Task: estimate the PBEsol+DMFT result for V2IrNi2Si4 (P3m1).
Answer: Sommerfeld constant 39.204 mJ/(mol K²)

Task: estimate the PBEsol+DMFT result for CoAuCu (P3m1) (+1% biaxial strain in the (11-20) plane).
Answer: Sommerfeld constant 93.60 mJ/(mol K²)